First-principles data

r2SCAN+U run on Ruddlesden-Popper K3Ni2F7 finished: potassium phonon band centre = 136 cm-1, nickel phonon band centre = 242 cm-1, fluorine phonon band centre = 260 cm-1
r2SCAN+rVV10 run on BiSiSe3 (R-3) finished: bismuth phonon band centre = 74 cm-1, silicon phonon band centre = 361 cm-1, selenium phonon band centre = 133 cm-1
r2SCAN+rVV10 run on Pb2InI5 (I4/mcm) finished: lead phonon band centre = 48 cm-1, indium phonon band centre = 24 cm-1, iodine phonon band centre = 69 cm-1
DFT (r2SCAN) run on KSmP4O12 (C2/c) finished: potassium phonon band centre = 99 cm-1, samarium phonon band centre = 140 cm-1, phosphorus phonon band centre = 641 cm-1, oxygen phonon band centre = 526 cm-1
r2SCAN+rVV10 run on Ga2 S1 Se2 (#109) finished: gallium phonon band centre = 178 cm-1, selenium phonon band centre = 159 cm-1, sulfur phonon band centre = 220 cm-1
r2SCAN+rVV10 run on As1 Ca4 N1 Te1 (#63) finished: calcium phonon band centre = 179 cm-1, arsenic phonon band centre = 115 cm-1, nitrogen phonon band centre = 405 cm-1, tellurium phonon band centre = 97 cm-1
r2SCAN+U run on Mn1 O7 P2 (#4) finished: manganese phonon band centre = 348 cm-1, phosphorus phonon band centre = 632 cm-1, oxygen phonon band centre = 535 cm-1
DFT (r2SCAN) run on Bi2 O6 Sr1 Te1 (#146) finished: strontium phonon band centre = 135 cm-1, bismuth phonon band centre = 105 cm-1, tellurium phonon band centre = 176 cm-1, oxygen phonon band centre = 341 cm-1
DFT (r2SCAN) run on Os2 Si2 U1 (#139) finished: uranium phonon band centre = 91 cm-1, osmium phonon band centre = 146 cm-1, silicon phonon band centre = 370 cm-1
DFT (r2SCAN) run on Al2 Cu2 S1 Se3 (#5) finished: copper phonon band centre = 115 cm-1, aluminum phonon band centre = 314 cm-1, selenium phonon band centre = 163 cm-1, sulfur phonon band centre = 277 cm-1
DFT (r2SCAN) run on Sr2(CN2)Cl2 (C2/m) finished: strontium phonon band centre = 123 cm-1, carbon phonon band centre = 859 cm-1, nitrogen phonon band centre = 559 cm-1, chlorine phonon band centre = 149 cm-1
DFT (r2SCAN) run on Sr2PtSbO6 (C2/m) finished: strontium phonon band centre = 136 cm-1, platinum phonon band centre = 159 cm-1, antimony phonon band centre = 229 cm-1, oxygen phonon band centre = 430 cm-1
DFT (r2SCAN) run on Cd2 Ge1 P4 Sn1 (#82) finished: cadmium phonon band centre = 99 cm-1, tin phonon band centre = 136 cm-1, germanium phonon band centre = 190 cm-1, phosphorus phonon band centre = 290 cm-1
r2SCAN+U run on O5 Ti4 (#87) finished: titanium phonon band centre = 271 cm-1, oxygen phonon band centre = 432 cm-1
r2SCAN+U run on Fe1 Ga1 O6 Sb1 (#15) finished: iron phonon band centre = 211 cm-1, gallium phonon band centre = 224 cm-1, antimony phonon band centre = 224 cm-1, oxygen phonon band centre = 450 cm-1
DFT (r2SCAN) run on alpha-cristobalite silica (#92) finished: silicon phonon band centre = 611 cm-1, oxygen phonon band centre = 543 cm-1
DFT (r2SCAN) run on In2 Pb1 S4 (#62) finished: lead phonon band centre = 54 cm-1, indium phonon band centre = 114 cm-1, sulfur phonon band centre = 219 cm-1
DFT (r2SCAN) run on Ca3 Mn1 N3 (#63) finished: calcium phonon band centre = 214 cm-1, manganese phonon band centre = 305 cm-1, nitrogen phonon band centre = 437 cm-1
r2SCAN+rVV10 run on Ag1 As2 In3 Se2 (#115) finished: DOS-weighted average phonon frequency ω_av = 134 cm-1, Debye temperature from the mean phonon frequency = 258 K, largest gap in the phonon spectrum = 0 cm-1, zero-point energy = 25.0 meV atom⁻¹, specific heat capacity at constant volume c_V (T = 298 K) = 0.251 J/(g K)
DFT (r2SCAN) run on NbP4O12 (C2/c) finished: niobium phonon band centre = 242 cm-1, phosphorus phonon band centre = 637 cm-1, oxygen phonon band centre = 527 cm-1
r2SCAN+U run on B1 Nb1 Ni2 O6 (#62) finished: nickel phonon band centre = 227 cm-1, niobium phonon band centre = 260 cm-1, boron phonon band centre = 792 cm-1, oxygen phonon band centre = 500 cm-1
r2SCAN+rVV10 run on Cs3Er2Br9 (R-3c) finished: cesium phonon band centre = 47 cm-1, erbium phonon band centre = 110 cm-1, bromine phonon band centre = 96 cm-1
DFT (r2SCAN) run on CaCu6O8 (Fm-3m) finished: DOS-weighted average phonon frequency ω_av = 348 cm-1, Debye temperature from the mean phonon frequency = 668 K, largest gap in the phonon spectrum = 0 cm-1, zero-point energy = 64.7 meV atom⁻¹, specific heat capacity at constant volume c_V (T = 298 K) = 0.529 J/(g K)
DFT (r2SCAN) run on Al3 Ga1 N4 (#215) finished: gallium phonon band centre = 245 cm-1, aluminum phonon band centre = 437 cm-1, nitrogen phonon band centre = 619 cm-1
DFT (r2SCAN) run on Ca2ThSi8O20 (I422) finished: calcium phonon band centre = 213 cm-1, thorium phonon band centre = 132 cm-1, silicon phonon band centre = 605 cm-1, oxygen phonon band centre = 505 cm-1
DFT (r2SCAN) run on Pd2 Si2 Th1 (#139) finished: thorium phonon band centre = 91 cm-1, palladium phonon band centre = 114 cm-1, silicon phonon band centre = 289 cm-1
r2SCAN+rVV10 run on Cd1 Mg1 Se2 (#7) finished: magnesium phonon band centre = 237 cm-1, cadmium phonon band centre = 98 cm-1, selenium phonon band centre = 138 cm-1
DFT (r2SCAN) run on S2 Sc4 Se1 (#166) finished: scandium phonon band centre = 189 cm-1, selenium phonon band centre = 158 cm-1, sulfur phonon band centre = 284 cm-1
r2SCAN+U run on F6 Fe1 Ge1 (#2) finished: iron phonon band centre = 211 cm-1, germanium phonon band centre = 314 cm-1, fluorine phonon band centre = 328 cm-1
r2SCAN+U+rVV10 run on Cs3CoCl5 (I4/mcm) finished: cesium phonon band centre = 57 cm-1, cobalt phonon band centre = 183 cm-1, chlorine phonon band centre = 137 cm-1
r2SCAN+U run on VO2 (vanadium dioxide) (#87) finished: vanadium phonon band centre = 303 cm-1, oxygen phonon band centre = 460 cm-1
DFT (r2SCAN) run on LaAu3Sc4O12 (Im-3) finished: lanthanum phonon band centre = 126 cm-1, gold phonon band centre = 153 cm-1, scandium phonon band centre = 272 cm-1, oxygen phonon band centre = 439 cm-1